Formula; Space group; System; Method; Remark; Result
Pd-Cd compound PdCd4; Im-3m; (411) facet; DFT (r2SCAN); -; E_surf 0.77 J m-2
Na5EuTaP4 (sodium europium tantalum phosphide); Cc; Eu-151 Mossbauer data; DFT (r2SCAN); -; "Eu isomer shift relative to EuF3 -9.6 mm/s; electric quadrupole interaction parameter eQV_zz for europium -13.03 mm/s; principal EFG component Vzz at the Eu site -10.4 ×10²¹ V/m²; electric field gradient asymmetry η at the europium nucleus 0.23"
CaAu2O4 (calcium gold oxide); I41/a; temp. 300 K; DFT (r2SCAN); -; "lattice thermal conductivity along the a axis within a single 100 nm grain 5.9 W/(m K); phonon thermal conductivity in the b direction inside one 100 nm grain 5.9 W/(m K); c-axis lattice thermal conductivity of a single 100 nm grain 6.8 W/(m K)"
Cd2GeSe4; I-4; -; r2SCAN+rVV10; -; "me* (∥ ab) 0.15 m₀; electron effective mass me* along the c direction 0.16 m₀"
Pt-Cu-In compound Pt2CuIn; Fm-3m; -; DFT (PBEsol); without LO-TO splitting; ω_max(Γ) 184 1/cm
Ba6Os2N6O; R-3; -; hybrid DFT (HSE06); doubtful: the cells may be in different spin or electronic states, so their differences needn't come from the stated change; net spin moment 0.13 Bohr magnetons per atom
Ba6ZrS8 (barium zirconium sulfide); Fm-3m; temp. 300 K; r2SCAN+rVV10; -; "50% thermal conductivity accumulation frequency at 100 nm grain size 44 1/cm; 90% thermal conductivity accumulation frequency at 100 nm grain size 107 1/cm"
cubic YbHg(100) on top of bcc W(100); -; -; r2SCAN+rVV10; -; "work of separation 2.88 J m-2; shortest distance across the interface 2.90 Å; contact potential difference Φ(YbHg) − Φ(W) -1.04 eV"
C2/m Ga2O3(100) on P-4m2 AlInP2(100) [zincblende (110)]; -; -; r2SCAN+rVV10; -; "work of separation 0.76 J m-2; shortest distance across the interface 1.84 Å; interfacial dipole energy -0.61 eV"
non-crystalline Te0.43Se0.37Sb0.2; -; -; r2SCAN+rVV10; a learned potential made the glass; "mass density 5.472 g/cm³; Young's modulus 20.655 GPa; mean coordination 2.387; bond length (mean) 2.714 Å; formation energy per atom (E_form) -0.024 eV/atom"
Fe-Ir compound FeIr3; P4/mmm; (110) plane strained biaxially by +3.6%; DFT (LDA); -; net spin moment 0.00 Bohr magnetons per atom
RbYbCl3 (rubidium ytterbium chloride); P63/mmc; -; r2SCAN+rVV10; -; calculated band gap Eg 0.45 eV